With r2SCAN+rVV10, we obtain for Cs3LaHo2Se6 in C2/m, No. 12 an electron effective mass along b of 0.47 m_e, an effective mass of electrons at an angle of 5° to the crystallographic a axis of 0.48 m_e and an electron effective mass in a direction tilted 5 degrees from the perpendicular to the ab plane of 0.58 m_e.